Q: What does r2SCAN+U give for Sr2VO4 (Pna21)?
A: The magnetization M is 0.00 Bohr magnetons per atom.

Task: estimate the HSE06 + spin-orbit coupling result for p-type transport in strontium aluminum molybdenum oxide Sr3Al2MoO9 (P-3m1).
Answer: Seebeck coefficient at 600 K and a carrier concentration of 1e+18 cm⁻³ 760 μV K⁻¹, Seebeck coefficient at 600 K and a carrier concentration of 1e+19 cm⁻³ 562 μV K⁻¹, Seebeck coefficient at 600 K and a carrier concentration of 1e+20 cm⁻³ 369 μV K⁻¹ and Seebeck coefficient at 600 K and a carrier concentration of 1e+21 cm⁻³ 201 μV K⁻¹

Q: What does AM05 give for the Cr-Fe-Co compound Cr3FeCo4 (I4/mmm) (remark: doubtful)?
A: The magnetization M is 0.00 Bohr magnetons per atom.

Task: estimate the r2SCAN+rVV10 result for C20H14F4I2N4O2 (P-1).
Answer: formation energy from the elements -0.24 eV per atom

Task: estimate the r2SCAN+U result for GeLaMnO5 (P-1).
Answer: principal EFG component V_zz at the La site 14.7 ×10²¹ V/m², electric field gradient asymmetry η at the lanthanum nucleus 0.69, La quadrupolar coupling constant C_Q (absolute value) 73.0 MHz, highest pure quadrupole resonance frequency of lanthanum 14.8 MHz, principal EFG component V_zz at the Ge site 3.97 ×10²¹ V/m² and electric field gradient asymmetry η at the germanium nucleus 0.92

Task: estimate the DFT (r2SCAN) result for the potassium calcium fluoride K3CaF6 (P2_1/c).
Answer: formation energy from the elements -2.97 eV per atom

Task: estimate the r2SCAN+rVV10 result for SrZrTe4 (Cmcm).
Answer: DOS at E_F with SOC 0.38 per eV per atom

Q: What does vdW-DF2 give for Cu2CrCl6 (R3)?
A: The magnetization M is 0.22 Bohr magnetons per atom.

Task: estimate the DFT (r2SCAN) result for B8Ca4Ge3O24Si (P-1).
Answer: bulk elastic modulus 145 GPa

Task: estimate the r2SCAN+rVV10 result for the mercury tin arsenide HgSnAs2 (I-42d).
Answer: calculated density 6.93 g/cm3, decomposition energy (negative if stable) 18 meV/atom, E_coh 2.62 eV per atom and total density of states (TDOS) at E_F 0.01 per eV per atom

Q: What does r2SCAN+rVV10 give for orthorhombic hydrogen chloride?
A: The E_hull is 0.0 meV/atom, the E_coh is 2.46 eV per atom and the calculated density is 1.68 g/cm3.
In experiments on it, the density is 1.507 g/cm³ (rhombic, 81 K).

Task: estimate the r2SCAN+U result for the gadolinium cobalt oxide GdCo3O6 (C2/m).
Answer: electron DOS effective mass 3.1 m_0, N_c at room temperature 1.4e+20 per cm³, separation between the lowest conduction band and the next one of the same spin 0.11 eV, ΔE from CBM to opposite-spin CBM 0.01 eV, hole effective mass 2.9 m_0 and m*_DOS,h 7.2 m_0

Q: What does HISS+SOC give for Hg3S6Te2Zn5 (P3m1)?
A: The calculated smallest direct gap is 0.665 eV and the direction-averaged hole mass m_h (harmonic mean) is 0.287 m_0.

Q: What does r2SCAN+rVV10 give for C13H19NO5 (P2_1)?
A: The principal EFG component V_zz at the N site is -8.55 ×10²¹ V/m², the electric field gradient asymmetry η at the nitrogen nucleus is 0.11, the N quadrupolar coupling constant C_Q (absolute value) is 4.23 MHz and the highest pure quadrupole resonance frequency of nitrogen is 3.28 MHz.

Task: estimate the DFT (r2SCAN) result for the Mn-Ni compound MnNi3 (C2/m).
Answer: average QTAIM charge of Mn 0.59 e and average QTAIM charge of Ni -0.20 e

Task: estimate the r2SCAN+U result for the potassium lithium neptunium bromide K2LiNpBr6 (P2_1/c).
Answer: absolute value of the spin moment μ_S at the Np site (SOC included) 3.65 μB and total spin magnetic moment with spin-orbit coupling 3.88 μB per formula unit